DFT results

formula & symmetry & functional & result \\
\hline
CuGa & C2/m & r2SCAN meta-GGA & ΔE$_{hull}$ 11 meV atom⁻¹; cohesion energy 3.47 eV per atom; DOS at the Fermi level 0.23 per eV per atom; unenhanced Sommerfeld coefficient γ 1.10 mJ/(mol K²); calculated density 7.96 g/cm^3 \\
BaAg6Sb2 & P4/mmm & r2SCAN meta-GGA & ΔE$_{hull}$ 39 meV atom⁻¹; cohesion energy 2.99 eV per atom; DOS at the Fermi level 0.24 per eV per atom; unenhanced Sommerfeld coefficient γ 5.04 mJ/(mol K²); calculated density 8.06 g/cm^3; E$_{form}$ (SOC) -0.284 eV per atom \\
La$_6$As$_3$TeSe$_2$ & C2/m & r2SCAN+rVV10 & ΔE$_{hull}$ 11 meV atom⁻¹; cohesion energy 5.57 eV per atom; DOS at the Fermi level 0.41 per eV per atom; unenhanced Sommerfeld coefficient γ 11.5 mJ/(mol K²); calculated density 6.26 g/cm^3; E$_{form}$ (SOC) -2.031 eV per atom \\
Y$_3$MgN & Cmmm & r2SCAN meta-GGA & ΔE$_{hull}$ 27 meV atom⁻¹; cohesion energy 4.57 eV per atom; DOS at the Fermi level 0.62 per eV per atom; unenhanced Sommerfeld coefficient γ 7.30 mJ/(mol K²); calculated density 4.31 g/cm^3 \\
Ca$_6$Al$_2$N & I4/mmm & r2SCAN meta-GGA & ΔE$_{hull}$ 6 meV atom⁻¹; cohesion energy 3.16 eV per atom; DOS at the Fermi level 0.69 per eV per atom; unenhanced Sommerfeld coefficient γ 14.58 mJ/(mol K²); calculated density 2.08 g/cm^3 \\
Ti$_2$V$_2$GeSi & P4mm & r2SCAN meta-GGA & ΔE$_{hull}$ 0.0 meV atom⁻¹; cohesion energy 5.22 eV per atom; DOS at the Fermi level 0.55 per eV per atom; unenhanced Sommerfeld coefficient γ 7.80 mJ/(mol K²); calculated density 5.63 g/cm^3 \\
LaMg$_3$Rh$_4$ & P4/mmm & r2SCAN meta-GGA & ΔE$_{hull}$ 52 meV atom⁻¹; cohesion energy 4.35 eV per atom; DOS at the Fermi level 0.55 per eV per atom; unenhanced Sommerfeld coefficient γ 10.40 mJ/(mol K²); calculated density 7.76 g/cm^3 \\
ZrW$_2$B$_4$ & Immm & r2SCAN meta-GGA & ΔE$_{hull}$ 55 meV atom⁻¹; cohesion energy 7.24 eV per atom; DOS at the Fermi level 0.28 per eV per atom; unenhanced Sommerfeld coefficient γ 4.62 mJ/(mol K²); calculated density 11.63 g/cm^3; E$_{form}$ (SOC) -0.605 eV per atom \\
Ti$_2$Ta$_2$C$_3$ & C2/m & r2SCAN meta-GGA & ΔE$_{hull}$ 50 meV atom⁻¹; cohesion energy 7.72 eV per atom; DOS at the Fermi level 0.29 per eV per atom; unenhanced Sommerfeld coefficient γ 4.83 mJ/(mol K²); calculated density 9.82 g/cm^3; E$_{form}$ (SOC) -0.849 eV per atom \\
Ca$_4$ScAg$_5$ & P4/mmm & r2SCAN meta-GGA & ΔE$_{hull}$ 33 meV atom⁻¹; cohesion energy 2.94 eV per atom; DOS at the Fermi level 0.79 per eV per atom; unenhanced Sommerfeld coefficient γ 18.7 mJ/(mol K²); calculated density 5.18 g/cm^3 \\
Sc$_2$ZrN$_3$ & Immm & r2SCAN meta-GGA & ΔE$_{hull}$ 0.0 meV atom⁻¹; cohesion energy 6.83 eV per atom; DOS at the Fermi level 0.19 per eV per atom; unenhanced Sommerfeld coefficient γ 2.70 mJ/(mol K²); calculated density 5.33 g/cm^3 \\
MgAu2 & C2/m & r2SCAN meta-GGA & ΔE$_{hull}$ 18 meV atom⁻¹; cohesion energy 3.31 eV per atom; DOS at the Fermi level 0.29 per eV per atom; unenhanced Sommerfeld coefficient γ 2.04 mJ/(mol K²); calculated density 13.27 g/cm^3; E$_{form}$ (SOC) -0.466 eV per atom \\